Computed values

| crystal | symmetry | functional | remark | bulk elastic modulus [GPa] |
|---|---|---|---|---|
| TiAg2Au | I4/mmm | r²SCAN | doubtful: it relaxed to a cell whose proportions differ from the given one's by over 8% | 115 |